compound & symmetry & theory & result \\
\hline
spinel cobalt(II,III) oxide & - & HSE & unit cell volume 522.5 Å³; number of atoms in the cell 56 \\
cubic sodium oxide & Fd$\bar{3}$m, no. 227 & r²SCAN & unit cell volume (24 atoms) 981.9 Å³ \\
β-lithium antimonide & - & optB88-vdW & unit cell volume (Z = 4) 280.2 Å³ \\
ScSi & Pnma & GGA-PBEsol & unit cell volume (Z = 4) 140.9 Å³; volume per atom 17.61 Å³ \\
Ag$_{2}$BeSiTe$_{4}$ & I-4, #82 & HSE & unit cell volume 448.0 Å³; number of formula units Z 2 \\
cubic Ca$_3$AlO & Pm$\bar{3}$m, no. 221 & LDA & unit cell volume (5 atoms) 104.6 Å³ \\
orthorhombic ScNiGa & Imma, no. 74 & r2SCAN+rVV10 & unit cell volume 178.5 Å³; number of formula units Z 4 \\
trigonal In$_5$AlN$_6$ & P3m1, no. 156 & LDA & unit cell volume (Z = 1) 171.4 Å³; volume per atom 14.29 Å³ \\
rhombohedral manganese orthotellurate & R3, no. 146 & GGA-PBEsol & unit cell volume (hexagonal axes) 340.8 Å³; number of formula units Z 3; volume per atom 11.36 Å³ \\
monoclinic FrIn$_4$Br$_5$ & C2/m, no. 12 & r2SCAN+rVV10 & unit cell volume 753.2 Å³; number of formula units Z 2 \\
Au2AgCuIn2 & C2 & LDA & unit cell volume 208.7 Å³; number of atoms in the cell 12 \\
tetragonal CoRh$_2$Ir$_9$ & P4/mmm, no. 123 & r²SCAN & unit cell volume 166.8 Å³; number of atoms in the cell 12 \\
Hf3Si & P42/n & r2SCAN+rVV10 & unit cell volume (Z = 8) 627.5 Å³; volume per atom 19.61 Å³ \\
Al$_{2}$Au$_{2}$Nd & P4/nmm, #129 & r²SCAN & unit cell volume 201.4 Å³; number of atoms in the cell 10 \\
hexagonal Ta$_2$Mn$_3$Al & P6$_3$/mmc, no. 194 & r²SCAN & unit cell volume (12 atoms) 172.4 Å³; volume per atom 14.37 Å³ \\
cubic BaSrGe & F$\bar{4}$3m, no. 216 & GGA-PBEsol & unit cell volume (12 atoms) 470.3 Å³ \\
froodite (Bi$_2$Pd) & - & GGA-PBEsol & unit cell volume (Z = 4) 297.7 Å³ \\
tetragonal Tl$_2$AlGaS$_4$ & I$\bar{4}$2m, no. 121 & GGA-PBEsol & unit cell volume 384.3 Å³; number of formula units Z 2 \\
monoclinic SrLa$_3$SbSe$_4$ & P2$_1$/m, no. 11 & r²SCAN & unit cell volume (Z = 4) 1110 Å³; volume per atom 30.84 Å³ \\
rhombohedral scandium(III) selenide & R$\bar{3}$, no. 148 & GGA-PBEsol & unit cell volume (hexagonal axes, Z = 6) 712.2 Å³ \\
rhombohedral Na$_2$RuBr$_6$ & R$\bar{3}$, no. 148 & rVV10 & unit cell volume (hexagonal axes) 742.7 Å³; number of atoms in the cell 27 \\
cubic LiIrPbH$_6$ & F$\bar{4}$3m, no. 216 & r²SCAN & unit cell volume (36 atoms) 389.9 Å³ \\
tetragonal SrCaCu$_4$Si$_4$ & P4/mmm, no. 123 & r²SCAN & unit cell volume 166.6 Å³; number of formula units Z 1 \\
Ni3HfO5 & P21/c & r2SCAN+U & unit cell volume (Z = 8) 741.6 Å³ \\
tetragonal PdCu$_4$Au$_2$ & P$\bar{4}$m2, no. 115 & PET-MAD-S 1.6 (machine-learned potential) & unit cell volume 103.2 Å³; number of formula units Z 1; volume per atom 14.74 Å³ \\
AuSbF6 & R-3 & r²SCAN & unit cell volume (hexagonal axes) 386.2 Å³; number of atoms in the cell 24 \\
cubic PtZnAs & F$\bar{4}$3m, no. 216 & r²SCAN & unit cell volume 211.6 Å³; number of formula units Z 4; volume per atom 17.63 Å³ \\
B$_{2}$CuO$_{6}$Si & R-3, #148 & r²SCAN & unit cell volume (hexagonal axes) 245.0 Å³; number of formula units Z 3 \\
monoclinic CaSn(AsO$_4$)$_2$ & C2/m, no. 12 & r²SCAN & unit cell volume (Z = 2) 325.2 Å³; volume per atom 13.55 Å³ \\
rhombohedral RuPdSi$_4$ & R$\bar{3}$m, no. 166 & PET-OMat-S (machine-learned potential) & unit cell volume (hexagonal axes, Z = 3) 281.8 Å³ \\
tetragonal NaLuO$_2$ & I4$_1$/amd, no. 141 & r²SCAN & unit cell volume (16 atoms) 204.1 Å³ \\
Hf2SnN MAX phase & P63/mmc & r²SCAN & unit cell volume (8 atoms) 132.9 Å³ \\